Calculated properties

r2SCAN+rVV10 run on ZnIn2SeS3 (space group P2/m) finished: electric field gradient (EFG) V_zz at zinc nuclei = -1.04 ×10²¹ V/m², electric field gradient asymmetry η at the zinc nucleus = 0.56, size of the Zn NMR quadrupolar coupling C_Q = 3.07 MHz, position of the highest-frequency peak in the zinc NQR spectrum = 0.872 MHz, electric field gradient (EFG) V_zz at selenium nuclei = 16.5 ×10²¹ V/m², electric field gradient asymmetry η at the selenium nucleus = 0.68
r2SCAN meta-GGA run on Zn2GaO2N (space group Cmc21) finished: electric field gradient (EFG) V_zz at nitrogen nuclei = 0.94 ×10²¹ V/m², electric field gradient asymmetry η at the nitrogen nucleus = 1, size of the N NMR quadrupolar coupling C_Q = 0.466 MHz, position of the highest-frequency peak in the nitrogen NQR spectrum = 0.466 MHz
r2SCAN meta-GGA run on Sc2AuSn (space group I4/mmm) finished: electric field gradient (EFG) V_zz at tin nuclei = -18.1 ×10²¹ V/m², electric field gradient asymmetry η at the tin nucleus = 0.00
r2SCAN+U run on BaLaCoTaO6 (space group Cm) finished: electric field gradient (EFG) V_zz at barium nuclei = -6.40 ×10²¹ V/m², electric field gradient asymmetry η at the barium nucleus = 0.66, size of the Ba NMR quadrupolar coupling C_Q = 36.5 MHz, position of the highest-frequency peak in the barium NQR spectrum = 19.5 MHz, electric field gradient (EFG) V_zz at lanthanum nuclei = -7.32 ×10²¹ V/m², electric field gradient asymmetry η at the lanthanum nucleus = 0.32
r2SCAN+rVV10 run on C14H16O8S (space group P21) finished: electric field gradient (EFG) V_zz at sulfur nuclei = 8.17 ×10²¹ V/m², electric field gradient asymmetry η at the sulfur nucleus = 0.05, size of the S NMR quadrupolar coupling C_Q = 13.7 MHz, position of the highest-frequency peak in the sulfur NQR spectrum = 6.86 MHz
r2SCAN meta-GGA run on CaMg3Al2 (space group C2/m) finished: electric field gradient (EFG) V_zz at calcium nuclei = 0.73 ×10²¹ V/m², electric field gradient asymmetry η at the calcium nucleus = 0.03, size of the Ca NMR quadrupolar coupling C_Q = 0.718 MHz, position of the highest-frequency peak in the calcium NQR spectrum = 0.154 MHz
r2SCAN+rVV10 run on P-copper tungsten sulfide finished: electric field gradient (EFG) V_zz at copper nuclei = 1.69 ×10²¹ V/m², electric field gradient asymmetry η at the copper nucleus = 0.92, size of the Cu NMR quadrupolar coupling C_Q = 8.96 MHz, position of the highest-frequency peak in the copper NQR spectrum = 5.08 MHz, electric field gradient (EFG) V_zz at tungsten nuclei = 7.56 ×10²¹ V/m², electric field gradient asymmetry η at the tungsten nucleus = 0.00
r2SCAN meta-GGA run on Sc3Mg3Pt2Au (space group P-62m) finished: electric field gradient (EFG) V_zz at scandium nuclei = 2.06 ×10²¹ V/m², electric field gradient asymmetry η at the scandium nucleus = 0.19, size of the Sc NMR quadrupolar coupling C_Q = 11.0 MHz, position of the highest-frequency peak in the scandium NQR spectrum = 2.34 MHz, electric field gradient (EFG) V_zz at magnesium nuclei = -0.46 ×10²¹ V/m², electric field gradient asymmetry η at the magnesium nucleus = 0.32